First-principles data

compound, symmetry, method, r2SCAN electronic dielectric constant ε∞
NaAlSiO4, "P1, triclinic", "r2SCAN, on the structure from r2SCAN+rVV10", 2.25